- Li2(OH)I [Pnma]: DFT (r2SCAN) bulk modulus K 17 GPa